| formula | space group | method | result |
|---|---|---|---|
| Ga4AlBP6 | P3m1, no. 156 | GFN1-xTB (tight binding) | unit cell volume 247.1 Å³; number of atoms in the cell 12; volume per atom 20.59 Å³ |
| Pt2Ni2CoRu3 | I4mm, no. 107 | SevenNet-0 (machine-learned potential) | unit cell volume 212.6 Å³; number of atoms in the cell 16 |
| Sr2AgSi3 | Fmmm | DFT (r2SCAN) | unit cell volume 1148 Å³; number of formula units Z 8 |
| La2Cu2AlInGa4 | Pmm2, no. 25 | HISS+SOC | unit cell volume (10 atoms) 198.9 Å³; volume per atom 19.89 Å³ |
| LaScO2 | R-3m, no. 166 | hybrid DFT (HSE06) | unit cell volume (hexagonal axes) 233.3 Å³; number of formula units Z 3 |
| ScSn | Cmcm | DFT (LDA) | unit cell volume (Z = 4) 177.6 Å³ |
| Hf2ZrC3 | P-3m1, no. 164 | DFT (r2SCAN) | unit cell volume 76.14 Å³; number of formula units Z 1 |
| BaMg6Au4 | P-6m2, no. 187 | PET-OMAD-S (machine-learned potential) | unit cell volume (11 atoms) 233.9 Å³ |